DFT results

Br₆CsHfRb [#163]
functional: r²SCAN+rVV10
computed lowest direct bandgap: 3.78 eV
computed band gap including spin-orbit coupling: 3.64 eV